## tetragonal HoRbTe$_4$ (P4/nbm, no. 125)
r2SCAN+U results
density: 5.90 g/cm³
energy above competing phases: 1 meV/atom

## trigonal NiMgSrF$_6$ (P$\bar{3}$1c, no. 163), neutral Sr monovacancy, Sr-rich
r2SCAN+U results
change of net moment: 0.0 μB

## Bi5Ti2O12 (C2/m)
r²SCAN results
formation energy: -1.87 eV per atom

## monoclinic ordered Ge$_{0.4375}$Si$_{0.5625}$ (Pm, no. 6), at 600 K
r²SCAN results
cubic forces at classical thermal displacements percent of harmonic: 20
four phonon percent of heat carrying phonons scattering: 11

## K6OS2 (P-3m1)
r²SCAN results
formation energy: -1.21 eV per atom

## monoclinic C$_5$HN$_9$O$_4$ (P2$_1$/c, no. 14)
r2SCAN+rVV10 results
energy above hull: 683 meV/atom
cohesive energy: 4.84 eV/atom
density: 1.90 g/cm³

## zinc blende ZnTe, Ti hopping between interstitial positions, q=+1, unpaired electrons: 3
RPA+ on HSE06's orbitals results
remark: this method missed its lab check
migration barrier (in all three dimensions): 1.43 eV

## rhombohedral Ga$_4$RhNi$_3$ (R3, no. 146)
r²SCAN results
resistivity times mean free path along worst axis: 12.4 ×10⁻¹⁶ Ω m²

## In0.867Ru0.133Sb (F-43m), random alloy
r2SCAN+rVV10 results
volume: 33.2 Å³ per atom

## tetragonal CuSc$_3$O (P4/mbm, no. 127)
r²SCAN results
remark: metallic, and in good metals electrons carry most of the heat
bulk over shear modulus: 1.63
longitudinal sound speed: 6.77 km/s
transverse sound speed: 3.93 km/s
mean sound speed: 4.36 km/s
Debye temperature: 515 K
minimum lattice thermal conductivity: 1.3 W/(m K)

## trigonal PbLaSbO$_6$ (P312, no. 149), neutral interstitial Cu atom, 27-atom cell, from the pure elements
r²SCAN results
formation energy: 1.66 eV

## trigonal Cu$_3$RbTeSe (P3m1, no. 156)
PBEsol results
theoretical smallest direct gap: 1.245 eV